First-principles data

Compound; Space group; Case; Functional; Relative DMFT spectral weight of the magnetic ions at the poorer gap edge (taken as 0 for no gap or a gap set by a wide band) [%]
cubic Ta3Co3C; Fd-3m, No. 227; double counting: fixed, kelvin: 600; PBEsol+DMFT at 600 K with a fixed double counting; 0.00
K3Na2Sr3Nb4Mo4O24; P-43m; -; PBEsol+DMFT at 600 K; 0.00
MgTi2O4; R3m; double counting: following, bands: pbesol, kelvin: 600; PBEsol+DMFT at 600 K; 0.00
tetragonal CsMgMnBi2; P42/mmc, No. 131; double counting: fixed, kelvin: 600; PBEsol+DMFT at 600 K with a fixed double counting; 0.00